DFT results

r²SCAN with spin–orbit coupling run on C15H16N2S (P-1) finished: valence spin splitting = 0.00 meV, valence spin splitting coefficient α = 0.00 eV Å, conduction spin splitting = 0.00 meV, conduction spin splitting coefficient α = 0.00 eV Å
r²SCAN run on GaFe3B (C2/m, monoclinic) finished: states at the Fermi level per eV per atom of its element (Fe 3d) = 0.46, states at the Fermi level per eV per atom of its element (Ga 4s) = 0.034, states at the Fermi level per eV per atom of its element (Ga 4p) = 0.15, states at the Fermi level per eV per atom of its element (B 2p) = 0.14
r²SCAN with HSE06 band edges run on alpha-AlF3 (R-3c), interstitial H finished: unpaired electrons (charge +1) = 0.00, unpaired electrons (charge 0) = 1, unpaired electrons (charge -1) = 0.00
r²SCAN with HSE06 band edges run on BaHfSi3O9 (P-6c2), Al on Hf's site (remark: further charges may be stable) finished: emission width at 300 K (electron capture at charge 0) = 0.82 eV
r²SCAN shifted to the HSE06 gap run on Cr2MgO7 (P2_1, monoclinic) finished: refractive index at long wavelengths = 2.04, electronic permittivity = 4.18, refractive index at 589 nm = 2.14, birefringence at long wavelengths = 0.051, birefringence at 589 nm = 0.046, Abbe number = 14
r²SCAN+U run on W2VYO8 (P2/c, monoclinic) finished: elastic constant (C46) = 13.8 GPa
MS0 run on TaHfS2Se2 (P2/m, monoclinic) finished: computed band gap = 0.00 eV
r²SCAN run on GaAgMg2Ba (I4mm, tetragonal) finished: shear modulus = 14.3 GPa, Young's modulus = 38.4 GPa, Poisson ratio = 0.34, density = 4.60 g/cm³, hydrostatic bulk modulus = 39.1 GPa, universal anisotropy index = 1.7
HSE06 run on WHo6O12 (R-3, rhombohedral) (remark: 4f levels left out) finished: computed least direct gap = 4.51 eV
r²SCAN run on baddeleyite-type TiO2, applied [100]–[010] shear of +4.5% finished: lowest optical phonon at the zone centre (negative if imaginary) = 125.5 cm⁻¹, mean electronic relative permittivity = 6.869, long-wavelength refractive index (mean over directions) = 2.621 [experiment: unstrained TiO2 (phase not stated): refractive index = 2.584 (single crystal); unstrained TiO2 (rutile, P42/mnm): electronic permittivity = 7.37 (weighted mean over directions)]
SevenNet-l3i5 (machine-learned potential) run on Sc2N (P-3m1, trigonal) finished: lowest optical phonon at the zone centre (negative if imaginary) = 156.6 cm⁻¹
r²SCAN with spin–orbit coupling run on C13H9AgN4O3 (Cc) finished: valence spin splitting = 0.00 meV, conduction spin splitting = 0.00 meV
r²SCAN run on Sr3Ta2O8 (C2/c), at 600 K finished: frequency below which heat is carried (50%) = 42 cm-1, frequency below which heat is carried (90%) = 143 cm-1
r²SCAN+rVV10 run on NbS4I (C2/c, monoclinic) finished: electrons per atom (filled shells, Nb 4d) = 4.0, electrons per atom (filled shells, S 3p) = 4.2, band centre from the Fermi level (filled shells, S 3p) = -4.06 eV, electrons per atom (filled shells, I 5p) = 5.1, band centre from the Fermi level (filled shells, I 5p) = -2.04 eV
r²SCAN+rVV10 run on amorphous Hf71Al29 oxynitride with 49% N (remark: a learned potential made the glass) finished: harmonic heat capacity (100 K) = 0.115 J/(g K), harmonic heat capacity (150 K) = 0.172 J/(g K), harmonic heat capacity (200 K) = 0.220 J/(g K), harmonic heat capacity (250 K) = 0.258 J/(g K), harmonic heat capacity (300 K) = 0.287 J/(g K), harmonic heat capacity (400 K) = 0.324 J/(g K)
r²SCAN run on AlRu4Hf3 (Pmmm, orthorhombic) (remark: metallic, and in good metals electrons carry most of the heat) finished: bulk over shear modulus = 2.01, longitudinal sound speed = 5.30 km/s, transverse sound speed = 2.90 km/s, mean sound speed = 3.23 km/s, Debye temperature = 382 K, minimum lattice thermal conductivity = 0.97 W/(m K)